Simulation summary

Compound; Space group; Theory; Result
Al4Zr3O12; R-3; rigid-ion Morse (force field); "unit cell volume (hexagonal axes) 594.3 Å³; number of atoms in the cell 57"
Ba3Ta2TiO9; P-3m1; SG4; unit cell volume (Z = 1) 198.5 Å³
Ba3DyRu2O9; P63/mmc; r2SCAN; "unit cell volume 437.7 Å³; number of formula units Z 2; volume per atom 14.59 Å³"
BaTiAsPS8; P3; HSE06; "unit cell volume 274.4 Å³; number of atoms in the cell 12"
Li2Sr2PSb; P-6m2; PBEsol; "unit cell volume 146.8 Å³; number of formula units Z 1"
Mg3Pt2Au; P4/mmm; r2SCAN; unit cell volume (6 atoms) 96.67 Å³
SnSi2O6; C2; PBEsol; "unit cell volume 254.7 Å³; number of formula units Z 2"
WRe2Se4; P-1; r2SCAN; "unit cell volume 303.0 Å³; number of atoms in the cell 14"
AgHgCdSiS4; I-4; BLYP; "unit cell volume (Z = 2) 424.3 Å³; volume per atom 26.52 Å³"
MgScCuAg3; R3m; PBEsol; "unit cell volume (hexagonal axes, Z = 3) 315.3 Å³; volume per atom 17.52 Å³"
SbSeI; Pnma; r2SCAN+D3; unit cell volume (12 atoms) 386.0 Å³
CaAl; Pnma; r2SCAN; "unit cell volume 228.2 Å³; number of formula units Z 4"
V5Mn6Al; Immm; r2SCAN; unit cell volume (24 atoms) 319.7 Å³
NiPtAgAl; F-43m; AM05; "unit cell volume 222.9 Å³; number of atoms in the cell 16"
CuRuSi2; P4/mmm; r2SCAN; unit cell volume (Z = 3) 152.2 Å³
Sr3Zn7Ga4; C2/m; r2SCAN; "unit cell volume 562.2 Å³; number of formula units Z 2; volume per atom 20.08 Å³"